Computed values

compound; space group; theory; computed band gap [eV]
AuInSb; Amm2; GGA-PBEsol; 0.00
Li2CN2; I4/mmm; DD-r²SCANH; 6.65
KTeO3; Fm-3m; HSE06 hybrid DFT; 0.54
K2AuBr4; P2/m; HSE06 hybrid DFT; 0.72